Computed values

Within r²SCAN+U, MnO2 in Pbcn is found to have an average electron effective mass of 1.10 m₀.